We ran DFT (PBEsol) on Lu6In2O (Fm-3m) and found that its unit cell volume is 805.2 Å³ and its number of formula units Z is 4.

We ran r2SCAN+rVV10 on GaMn3RuSb5 (Cmmm) and found that its unit cell volume (Z = 2) is 439.4 Å³.

When CaFe4S2 (P42/mnm) is calculated with DFT (r2SCAN), the unit cell volume (14 atoms) is 197.4 Å³.

When Sr2Au2InGa5 (C2) is calculated with GAM, the unit cell volume (20 atoms) is 472.9 Å³ and the volume per atom is 23.65 Å³.

We ran WC on CGaZr2 (R-3m) and found that its unit cell volume (hexagonal axes) is 197.6 Å³ and its number of atoms in the cell is 12.

We ran SevenNet-0 (machine-learned potential) on P3SbSn2Zn2 (C2) and found that its unit cell volume is 403.3 Å³ and its number of atoms in the cell is 16.

We ran RPBE on tetragonal thallium monosulfide (I4/mcm) and found that its unit cell volume (Z = 8) is 488.5 Å³ and its volume per atom is 30.53 Å³.

When CoNa2NiO4 (P-1) is calculated with DFT (r2SCAN), the unit cell volume is 152.2 Å³ and the number of formula units Z is 2.